{"formula": "fcc Ag (100) grown on monoclinic Ni3Sn4 (001)", "xc": "r²SCAN+rVV10", "work of separation [J/m²]": 2.12, "shortest film–substrate distance [Å]": 2.77, "work function difference (film minus the substrate) [eV]": -0.08}
{"formula": "AgPd9Zr2", "sg": "P4/mmm, #123", "xc": "r2SCAN meta-GGA", "unscreened Drude ħω_p [eV]": 3.85, "lowest principal unscreened plasma frequency [eV]": 1.97, "lowest plasmon energy [eV]": 8.88, "solar-weighted absorptance of an optically thick sample [%]": 43, "light transmittance τ_v of a 10 nm layer [%]": 9, "width of the energy range where the principal components of Re ε differ in sign [eV]": 0.09}
{"formula": "Sr2AgPtO6", "sg": "P21/c", "case": "at 300 K", "xc": "r2SCAN meta-GGA", "frequency below which phonons contribute 50% of κ_L in 100 nm grains [cm-1]": 59, "frequency below which phonons contribute 90% of κ_L in 100 nm grains [cm-1]": 167}
{"formula": "GeLa3Ni3", "sg": "C2/m, #12", "xc": "r2SCAN meta-GGA", "V_zz(Ge) [×10²¹ V/m²]": 6.60, "η of the EFG at Ge": 0.01, "magnitude of e²qQ/h at the Ge site [MHz]": 31.3, "maximum germanium nuclear quadrupole resonance (NQR) frequency [MHz]": 5.21}
{"formula": "CMgMnNi2", "sg": "P4/mmm, #123", "xc": "r2SCAN meta-GGA", "imaginary part of the interband dielectric function at 0.5 eV": 50, "imaginary part of the interband dielectric function at 0.75 eV": 25, "imaginary part of the interband dielectric function at 1 eV": 15, "imaginary part of the interband dielectric function at 1.25 eV": 18, "imaginary part of the interband dielectric function at 1.5 eV": 33, "imaginary part of the interband dielectric function at 2 eV": 21}
{"formula": "Co4Ge4Sr3", "sg": "I-43m, #217", "xc": "r2SCAN meta-GGA", "log-log slope of magnetic moment versus volume": 2.41, "K [GPa]": 71.4}
{"formula": "MgPbSnSe3", "sg": "P3m1", "case": "(11-20) surface, 10.3 Å film", "xc": "HSE06 hybrid DFT", "surface electron affinity χ [eV]": 3.63}
{"formula": "NO3Y3", "sg": "R-3m, #166", "xc": "GGA-PBEsol", "calculated largest spacing between adjacent energy levels near the Fermi level [eV]": 2.061, "calculated energy separation between the highest filled and lowest empty states [eV]": 2.061}